HSE predicts that interstitial hydrogen in natrotantite (Na₂Ta₄O₁₁) has a transition level above valence band (+1/-1) of 4.23 eV and a transition level below conduction band (+1/-1) of 0.79 eV.
PET-OMat-S (machine-learned potential) predicts that Hf₂NiCu₃Al₂ (P3m1, trigonal) has an elastic constant C44 of 66.76 GPa, a Poisson's ratio (Hill average) of 0.281, a longitudinal speed of sound in a polycrystal of 4.974 km/s, a transverse speed of sound in a polycrystal of 2.748 km/s and an elastic Debye temperature of 369.6 K.
r2SCAN+rVV10 gives Ba₃SnBr₂ (Immm, orthorhombic) an absorption of a small sphere in water (400 to 700 nm) of 19 μm²/μm³ and an absorption of a small sphere in water (700 to 1350 nm) of 7.3 μm²/μm³.
r²SCAN predicts that Mo₅Pt₃ (Cmmm, orthorhombic) has a states at the Fermi level per eV per atom of its element (Mo 4d) of 0.77 and a states at the Fermi level per eV per atom of its element (Pt 5d) of 0.31.
r2SCAN+rVV10 gives glassy Zn₀.₅₈In₀.₄₂O₁.₂₁ (remark: a learned potential made the glass) a density of 6.28 g/cm³.
HSE predicts that Cs₄La₃PaS₈ (R3̄m, rhombohedral) has a calculated band gap of 0.00 eV.
r²SCAN predicts that CaLa5Te8 (I-4) (partner: Mg(0001), face: (1 1 0)) has a work of adhesion to Mg(0001) by r2SCAN of 0.57 J/m² and a wetting ratio with Mg(0001) by r2SCAN of 0.467.
r²SCAN gives the (100) surface of Pt3Ge2 (Cmcm) (ending in Pt3Ge2 over Pt3Ge2) an outer atoms move out from slab middle (Pt) of -0.15 Å and an outer atoms move out from slab middle (Ge) of -0.08 Å.
HSE predicts that Nb₃Co₂Cu (P3̄m1, trigonal) has a volume of 14.1 Å³ per atom.
r2SCAN+U gives CaCu₂O₃ (Cmmm, orthorhombic) an energy of formation of -1.61 eV per atom.
r2SCAN+rVV10 predicts that the (11-20) surface of HgCdTe2 (P3m1) (ending in HgCdTe2 over HgCdTe2) has a surface energy of 0.28 J/m².
r2SCAN+rVV10 predicts that the Co₂FeGa (110)/PrScO₃ (001) interface, coincidence cell 2 has a shortest distance across of 1.92 Å and an interface dipole of 1.74 eV.
r²SCAN gives YScGaAl (F-43m) an interband ε2 (0.5 eV) of 7.3, an interband ε2 (0.75 eV) of 12, an interband ε2 (1 eV) of 25, an interband ε2 (1.25 eV) of 34, an interband ε2 (1.5 eV) of 38 and an interband ε2 (2 eV) of 27.
r2SCAN shifted to the HSE06 gap predicts that TiRhAs (F4̄3m, cubic) has a direct absorption at 589 nm of 0.00 per μm and an efficiency of an ideal solar cell 0.5 μm thick by direct absorption of 9.4 %.
G0W0+BSE gives elpasolite Cs₂NaYI₆ a binding energy of the lowest direct exciton of 1.053 eV and a refractive index at 589 nm with excitons of 1.938.
r²SCAN gives Mg₃BeS₄ (R3m, rhombohedral) a volume of 17.3 Å³ per atom.